First-principles data

According to PET-OMat-S (machine-learned potential), As2 Ga1 In2 Sb1 in #119 has a unit cell volume (Z = 2) of 357.5 Å³ and a volume per atom of 29.79 Å³.
At the MACE-MPA-0 (machine-learned potential) level, N8 Si3 Zr3 in #146 shows a cell volume V (hexagonal axes, Z = 3) of 500.7 Å³ and a volume per atom of 11.92 Å³.
According to r2SCAN meta-GGA, Hf1 Ir1 V1 in #74 has a unit-cell volume (Z = 4) of 193.4 Å³.
According to GGA-PBEsol, TiTaGe2 in Pmmm has a unit cell volume of 63.40 Å³, a number of formula units Z of 1 and a volume per atom of 15.85 Å³.